Crystal & Space group & Theory & Result \\
\hline
ordered Hf$_{0.25}$Zr$_{0.75}$CoPdIn & P$\bar{4}$3m & DFT (r2SCAN) & unit cell volume (16 atoms) 270.0 Å³; volume per atom 16.88 Å³ \\
InAu$_2$AsS$_4$ & P1 & DFT (PBEsol) & cell volume (8 atoms) 190.5 Å³ \\